LAK predicts that SrCaSi (F-43m) has a volume of the unit cell (12 atoms) of 406.8 Å³.
HSE06 gives HfFe2Ge (Fm-3m) a volume of the unit cell (Z = 4) of 206.5 Å³.
PET-OMat-S (machine-learned potential) predicts that ZrTiCoGe (Pmc21) has a volume of the unit cell (Z = 2) of 131.6 Å³ and a volume per atom of 16.45 Å³.
PBEsol+D3(BJ) predicts that CsO4I (F-43m) has a volume of the unit cell of 561.3 Å³, a number of atoms in the cell of 24 and a volume per atom of 23.39 Å³.
r2SCAN predicts that La2ZnN2 (I4/mmm) has a volume of the unit cell (10 atoms) of 180.5 Å³.
MACE-MPA-0+D3(BJ) (machine-learned potential) gives CsGdO2 (P63/mmc) a volume of the unit cell of 151.0 Å³, a number of formula units Z of 2 and a volume per atom of 18.87 Å³.
r2SCAN predicts that zinc telluride (P63mc) has a volume of the unit cell of 228.4 Å³, a number of formula units Z of 4 and a volume per atom of 28.55 Å³.
MACE-MPA-0 (machine-learned potential) gives Ba3ZnO4 (R-3c) a volume of the unit cell (hexagonal axes) of 933.1 Å³ and a number of formula units Z of 6.
PBEsol predicts that Mg2CdZn2S5 (R3m) has a volume of the unit cell (hexagonal axes, 30 atoms) of 647.4 Å³.
HSE06 gives NaN3 (R-3m) a volume of the unit cell (hexagonal axes, 12 atoms) of 178.6 Å³ and a volume per atom of 14.88 Å³.
PBEsol gives Y3Zr2Sb3 (P63/mcm) a volume of the unit cell (16 atoms) of 389.3 Å³.
optB88-vdW gives Sn2PtS3Se3 (Cm) a volume of the unit cell (Z = 2) of 427.3 Å³.
r2SCAN predicts that LuRu2P2 (I4/mmm) has a volume of the unit cell (10 atoms) of 151.3 Å³.
r2SCAN predicts that rubidium hexafluorotantalate (R-3) has a volume of the unit cell (hexagonal axes, 24 atoms) of 388.8 Å³ and a volume per atom of 16.20 Å³.
GFN1-xTB (tight binding) predicts that Ga2AlP3 (Imm2) has a volume of the unit cell of 265.3 Å³ and a number of atoms in the cell of 12.
r2SCAN+rVV10 gives Ba2Y9B12 (P321) a volume of the unit cell (Z = 1) of 423.7 Å³.
LDA gives AgCd2GaSe4 (I-42m) a volume of the unit cell of 402.6 Å³, a number of atoms in the cell of 16 and a volume per atom of 25.17 Å³.
SOGGA11 gives Rh2PtCu3 (Amm2) a volume of the unit cell of 163.5 Å³ and a number of atoms in the cell of 12.
r2SCAN+U gives CoV3O8 (P1) a volume of the unit cell (12 atoms) of 262.3 Å³ and a volume per atom of 21.86 Å³.
r2SCAN predicts that RbAg3Al2 (Cmcm) has a volume of the unit cell of 551.8 Å³ and a number of atoms in the cell of 24.
N12 gives Mg3La3IrPd2 (P-62m) a volume of the unit cell (9 atoms) of 208.3 Å³.
r2SCAN+rVV10 gives SnWS4 (P2/m) a volume of the unit cell (6 atoms) of 127.1 Å³.
r2SCAN predicts that CdSn3Se4 (R-3m) has a volume of the unit cell (hexagonal axes) of 629.4 Å³ and a number of formula units Z of 3.
PET-MAD-S 1.6 (machine-learned potential) gives SiIn (Pm-3m) a volume of the unit cell (Z = 1) of 41.37 Å³ and a volume per atom of 20.69 Å³.
r2SCAN gives Y4PdCu3 (Pmm2) a volume of the unit cell (8 atoms) of 174.2 Å³.
PET-OMat-S (machine-learned potential) gives Sr2Pt6Si (C2/m) a volume of the unit cell (Z = 2) of 342.5 Å³ and a volume per atom of 19.03 Å³.
PET-OMAD-S (machine-learned potential) predicts that Ca2SrP2O8 (R-3m) has a volume of the unit cell (hexagonal axes) of 455.8 Å³ and a number of atoms in the cell of 39.
r2SCAN+D4 predicts that LiHfZr3Cl4 (R-3m) has a volume of the unit cell (hexagonal axes) of 1140 Å³ and a number of formula units Z of 6.
MS2 predicts that fluorite-type purple gold has a volume of the unit cell of 217.5 Å³ and a number of atoms in the cell of 12.
r2SCANh gives Cd8Sn4Ge4BiP15 (P1) a volume of the unit cell of 781.8 Å³, a number of formula units Z of 1 and a volume per atom of 24.43 Å³.
r2SCAN gives MnFCl (F-43m) (remark: not the ground state) a volume of the unit cell (Z = 4) of 194.5 Å³.
PBEsol gives ScMg3AlO6 (R3m) a volume of the unit cell (hexagonal axes) of 368.6 Å³, a number of formula units Z of 3 and a volume per atom of 11.17 Å³.